Simulation summary

Hf$_{3}$AsPS$_{3}$ [P$\bar{6}$] | DFT-PBEsol | conventional cell volume (8 atoms): 153.9 Å³